First-principles data

cubic Li2MgTl (Fm-3m) / WC / theoretical band gap 0.00 eV
trigonal AuSb8 (P-3m1) / r2SCAN / width of the hyperbolic range of photon energy 0.00 eV / chroma C* 1 / lightness L* 93 / redness a* -1 / yellowness b* 0.00 / least plasma energy over polarisations 3.43 eV